Calculated properties

Compound  Symmetry  Functional  Remark  Result
cubic Mn3Ni  Pm-3m  DFT-PBEsol  doubtful  unit cell volume (4 atoms) 41.01 Å³; volume per atom 10.25 Å³
trigonal LiHgBiF6  P3  DFT (r2SCAN)  -  unit cell volume 110.0 Å³; number of formula units Z 1
hexagonal LaIr5  P6/mmm  r2SCAN+SOC  -  unit cell volume (6 atoms) 107.0 Å³; volume per atom 17.83 Å³
orthorhombic HfZrW2Mo2  Imm2  PET-MAD-S 1.6 (machine-learned potential)  -  unit cell volume 218.3 Å³; number of formula units Z 2
β1-Ni3Si  -  HSE12s  -  unit cell volume 41.03 Å³; number of formula units Z 1; volume per atom 10.26 Å³
L12 CoNi3  -  DFT-PBEsol  -  unit cell volume (4 atoms) 41.51 Å³
ScB3N4  Imm2  PBE+D3(BJ)  -  unit cell volume (Z = 2) 165.9 Å³
rhombohedral Ni3Pb2S2  R-3m  DFT (r2SCAN)  -  unit cell volume (hexagonal axes) 373.6 Å³; number of atoms in the cell 21; volume per atom 17.79 Å³
1T-WS2  -  r2SCAN+rVV10  -  unit cell volume 54.30 Å³; number of atoms in the cell 3
Ge7Si  P3m1  DFT (r2SCAN)  -  unit cell volume 179.7 Å³; number of formula units Z 1
Sc3NiCuSi  Cmcm  DFT (r2SCAN)  -  unit cell volume (24 atoms) 418.6 Å³; volume per atom 17.44 Å³
trigonal Li15SnSb2  P-3m1  DFT (r2SCAN)  -  unit cell volume 321.1 Å³; number of atoms in the cell 18